Computed values

1. Au3Cu2Zn3 in P-62m: DFT-r2SCAN ΔH<sub>f</sub> -0.14 eV/atom
2. SrAsH in No. 160, +1.5% biaxial strain parallel to (0001): r2SCAN+rVV10 optical absorption threshold at 10 per micron 2.187 eV, reflectance R at λ = 589 nm 29.32 %, index of refraction n for 589 nm light 3.333, k (589 nm) 0.296, index of refraction n for 193 nm light 1.808, k (193 nm) 1.871
3. AgCuAsO<sub>4</sub> in No. 82: DFT-r2SCAN bulk modulus 68 GPa
4. RbZnH2 in P4/mbm, (101) surface: r2SCAN+rVV10 (remark: perhaps lowered by a distortion) surface energy γ 0.06 J/m2
5. TaSn<sub>4</sub>S<sub>6</sub>Se<sub>4</sub> in No. 156, Sb substitutional on Sn (site 2 of 4), on 1 of 12 sublattice sites: r2SCAN+D3(BJ) N(E) within ~0.4 eV of E<sub>F</sub> 0.203 states/eV per atom
6. Ti10CdIn in C2/m, -3% uniaxial strain along [100]: DFT-HSE06 N(E) within ~0.4 eV of E<sub>F</sub> 0.859 states/eV per atom
7. BaPtAl<sub>4</sub> in No. 51: DFT-r2SCAN interband ε<sub>2</sub> at 0.5 eV 27, interband ε<sub>2</sub> at 0.75 eV 27, interband ε<sub>2</sub> at 1 eV 29, interband ε<sub>2</sub> at 1.25 eV 26, interband ε<sub>2</sub> at 1.5 eV 28, interband ε<sub>2</sub> at 2 eV 21
8. Cs<sub>3</sub>Ca<sub>2</sub>H<sub>7</sub> in No. 65: r2SCAN+rVV10 shifted to the HSE06 gap direct-transition absorption onset at α = 1 × 10⁴ cm⁻¹ 3.90 eV, calculated absorption onset relative to the band gap 0.12 eV, direct-transition absorption onset at α = 10 × 10⁴ cm⁻¹ 4.71 eV, direct optical absorption coefficient α at λ = 589 nm 0.00 per μm, maximum theoretical PV efficiency for a 0.5-micrometer-thick absorber (direct absorption only) 0.1 %
9. SrCaTi<sub>2</sub>Ge<sub>2</sub>O<sub>10</sub> in No. 4, at a temperature of 600 K: DFT-r2SCAN phonon frequency at which cumulative κ<sub>lat</sub> reaches 50% of the total 69 cm⁻¹, phonon frequency at which cumulative κ<sub>lat</sub> reaches 90% of the total 463 cm⁻¹
10. ordered Hf<sub>0.25</sub>Ti<sub>0.75</sub>O<sub>2</sub> in No. 2: DFT-r2SCAN C44 56.9 GPa, C55 105 GPa, C66 79.9 GPa, C14 35.2 GPa, C15 18.4 GPa, C16 41.1 GPa
11. BaRu<sub>4</sub>Sb<sub>12</sub> in No. 204: DFT-r2SCAN orientation-averaged linear expansion coefficient α(300 K) 9.1 ×10⁻⁶ K⁻¹, mean α<sub>L</sub> (300–1000 K) 9.6 ×10⁻⁶ K⁻¹, direction-averaged linear thermal expansivity at 300 K from a full quasi-harmonic calculation 9.6 ×10⁻⁶ K⁻¹, electronic contribution to the thermal expansion coefficient 0.2 ×10⁻⁶ K⁻¹, Gruneisen constant at 300 K 1.61, thermal pressure coefficient at 300 K 2.7 MPa/K
12. Na<sub>2</sub>MgSi in No. 194, temperature: 600, bands: hse06, carriers: holes, doping: 19: r2SCAN's bands fitted to HSE06's (with spin-orbit coupling) energy gap E<sub>g</sub> of the band structure used, at the HSE06+SOC level 0.32 eV
13. Bi<sub>4</sub>(BO<sub>3</sub>)<sub>4</sub>(O<sub>2</sub>) in No. 2: DFT-r2SCAN number of electrons in occupied 6s states per Bi atom 1.8, barycentre of the filled part of the Bi 6s band referenced to the valence band edge E<sub>v</sub> -8.19 eV, number of electrons in occupied 6p states per Bi atom 1.3, barycentre of the filled part of the Bi 6p band referenced to the valence band edge E<sub>v</sub> -3.77 eV, number of electrons in occupied 2p states per B atom 1.0, barycentre of the filled part of the B 2p band referenced to the valence band edge E<sub>v</sub> -4.46 eV
14. YCrO<sub>4</sub>F in No. 12: r2SCAN+U ΔH<sub>f</sub> -2.81 eV/atom
15. BiScSe3 in R3m: r2SCAN and r2SCAN+rVV10 electronic contribution to the dielectric constant 10.5, ε<sub>ion</sub> 18.2, index of refraction 3.24, optical anisotropy Δn 0.562, optical reflectivity at photon energies below E<sub>g</sub> 0.279, electronic part of the polarisability (α<sub>el</sub>) 24.0 Å³ per formula unit
16. BaAgSb in No. 194, Te substitutional on Sb: r2SCAN+rVV10 with HSE06 band edges (0/+) CTL above the VBM 0.49 eV, (0/+) CTL below the CBM 0.01 eV
17. Sr4CaMg3 in Pmmm: DFT-r2SCAN modulus of rigidity 8.4 GPa, tensile modulus 21.9 GPa, Poisson coefficient 0.30, density 2.41 g/cm^3, B 17.9 GPa, universal anisotropy index A^U 4.1
18. Gd<sub>4</sub>GeO<sub>8</sub> in No. 62: DFT-r2SCAN frequency of the highest phonon mode 769 cm⁻¹, first moment of the normalized phonon density of states 322 cm⁻¹, Θ<sub>D</sub> from the first moment of the phonon DOS 618 K, largest frequency gap in the phonon band structure 73 cm⁻¹, ZPE 59.9 meV per atom, isochoric specific heat capacity (298 K) 0.311 J g⁻¹ K⁻¹
19. Ti<sub>3</sub>GeC (010) in No. 63, terminated by 2 Ti, with Ti beneath and, on the other side, terminated by 2 Ge, with 2 Ti beneath: DFT-r2SCAN avg. surface energy γ<sub>s</sub> 2.34 J/m2, average tensile surface stress (τ<sub>11</sub> + τ<sub>22</sub>)/2 1.0 N/m
20. Mg2AlTaN4 in Pmn21, at 300 K: DFT-r2SCAN κ<sub>L</sub> 48 W/m-K, κ<sub>lat</sub> without phonon-isotope scattering 49 W/m-K, κ<sub>lat</sub> (grain size 100 nm) 15 W/m-K, lattice thermal diffusivity 21 mm²/s, volumetric heat capacity at constant volume 2.31 MJ/(m³ K), heat-capacity-weighted mean anharmonic linewidth relative to frequency (%) 0.45
21. Ca4Pd3Pt in P4/mmm: DFT-r2SCAN modulus of rigidity 25 GPa, tensile modulus 67 GPa
22. NdTe<sub>2</sub> in No. 129, holes: r2SCAN + spin-orbit coupling (remark: The undoped crystal's own electrons and holes change the coefficient by 10 μV/K or more up to 10²⁰ per cm³ at 300 K, up to 10²¹ at 600 K and up to 10²¹ at 900 K, and the second set's often at heavier doping and lower temperature too. Those values, of which some even have their sign reversed, hang on the overlap, and on giving electrons and holes the same relaxation time. r2SCAN can close a real gap) Seebeck coefficient at 300 K and a carrier concentration of 1e+18 cm⁻³ 0 μV/K, Seebeck coefficient at 300 K and a carrier concentration of 1e+19 cm⁻³ 0 μV/K, Seebeck coefficient at 300 K and a carrier concentration of 1e+20 cm⁻³ 1 μV/K, Seebeck coefficient at 300 K and a carrier concentration of 1e+21 cm⁻³ 0 μV/K
23. Cs<sub>8</sub>Ni<sub>3</sub>O<sub>8</sub> in No. 12: r2SCAN+U+rVV10 largest on-site spin moment (sphere-integrated) 1.70 μB
24. MgInSb in No. 62: r2SCAN+rVV10 C44 32.3 GPa, C55 21.5 GPa, C66 23.2 GPa
25. RbTlCl2F2 in Cmcm: r2SCAN+rVV10 shifted to the HSE06 gap long-wavelength refractive index 1.68, electronic contribution to the dielectric constant 2.81, index of refraction n for 589 nm light 1.71, zero-frequency electronic birefringence Δn(0) 0.220, Δn at 589 nm 0.251, Abbe number V<sub>d</sub> 25
26. IrAl<sub>2</sub> in No. 71: DFT (LDA) (remark: without LO-TO splitting) highest-frequency Γ mode without LO–TO splitting 451 cm⁻¹
27. YIrPdGe2 in I-4m2: DFT-r2SCAN mean atoms-in-molecules (AIM) basin volume for Y 15.6 Å³, mean atoms-in-molecules (AIM) basin volume for Ir 21.9 Å³, mean atoms-in-molecules (AIM) basin volume for Pd 18.1 Å³, mean atoms-in-molecules (AIM) basin volume for Ge 16.8 Å³
28. SbSe in No. 44, n-type conduction: HSE06 + spin-orbit coupling Seebeck coefficient at 300 K and a carrier concentration of 1e+18 cm⁻³ 53 μV/K, Seebeck coefficient at 300 K and a carrier concentration of 1e+19 cm⁻³ -110 μV/K, Seebeck coefficient at 300 K and a carrier concentration of 1e+20 cm⁻³ -114 μV/K, Seebeck coefficient at 300 K and a carrier concentration of 1e+21 cm⁻³ -27 μV/K
29. Zr<sub>5</sub>Mn<sub>4</sub>Pt in No. 123: DFT-r2SCAN nearest-neighbour Zr–Pt distance 2.88 angstrom, nearest-neighbour Zr–Mn distance 2.89 angstrom
30. Sr<sub>2</sub>ZnSbBi in No. 59: BLYP (remark: doubtful: it includes the strain energy of another functional's geometry) ΔH<sub>f</sub> -0.83 eV/atom
31. CaSiO<sub>3</sub> in No. 15: DFT-r2SCAN electron effective mass 0.48 m0
32. In in place of Si at the interface of MoSi2(001) on Si(110), 1.59×10¹⁴ per cm²: DFT-HSE06 (remark: an idealized interface; the same calculation in r2SCAN failed its lab check) Δφ<sub>Bn</sub>, doped minus clean interface 0.04 eV